Simulation summary

Compound & Space group & Functional & Remark & Result \\
\hline
monoclinic Na$_3$MoF$_6$ & P2$_1$/c & r2SCAN+U & - & volume of the unit cell 262.4 Å³; number of atoms in the cell 20 \\
hexagonal BaSn$_3$O$_4$ & P$\bar{6}$2c & r2SCAN+rVV10 & - & volume of the unit cell 303.7 Å³; number of atoms in the cell 16; volume per atom 18.98 Å³ \\
Ag8SnSe6 & Pmn21 & DFT-PBEsol & - & volume of the unit cell (Z = 2) 664.2 Å³ \\
TiRuNi2Si8 & P2/m & DFT (r2SCAN) & - & volume of the unit cell (Z = 1) 170.8 Å³ \\
rhombohedral SrZrN$_2$ & R$\bar{3}$m & DFT (r2SCAN) & - & volume of the unit cell (hexagonal axes) 175.4 Å³; number of formula units Z 3 \\
cubic TiGe & F$\bar{4}$3m & DFT-PBEsol & - & volume of the unit cell (Z = 4) 191.1 Å³; volume per atom 23.89 Å³ \\
monoclinic Nb$_3$Ru$_3$SnGeSi$_2$ & Pm & DFT-PBEsol & - & volume of the unit cell (10 atoms) 168.1 Å³ \\
(HPOI3)(AsF6) & Pnma & r2SCAN+rVV10 & - & volume of the unit cell (Z = 4) 1053 Å³ \\
tetragonal Mn$_7$O$_8$ & P$\bar{4}$2m & r2SCAN+U & - & volume of the unit cell 206.5 Å³; number of formula units Z 1 \\
orthorhombic EuBr$_3$ & Cmcm & r2SCAN+rVV10 & - & volume of the unit cell 471.8 Å³; number of formula units Z 4 \\
tetragonal MgLa$_2$Hg$_3$ & P4/mmm & DFT (LDA) & - & volume of the unit cell 145.2 Å³; number of formula units Z 1 \\
trigonal Mo$_2$CrS$_2$Se$_4$ & P3m1 & DFT (LDA) & not the ground state; doubtful & volume of the unit cell (9 atoms) 167.1 Å³; volume per atom 18.56 Å³ \\